crystal & symmetry & method & result \\
\hline
SrFe$_3$P$_4$O$_{14}$ & P2$_1$/c & r2SCAN+U & largest sphere-integrated spin magnetic moment 3.50 μB; average spin splitting within 1 eV below the valence band maximum 0.003 eV; average spin splitting in the lowest 1 eV of unoccupied states 0.005 eV; energy of the most stable non-altermagnetic spin configuration with respect to the most stable altermagnetic one 0.4 meV per magnetic atom \\
Mo$_4$W$_5$V & P4/mmm & r2SCAN & electronic DOS at the Fermi energy 0.45 per eV per atom \\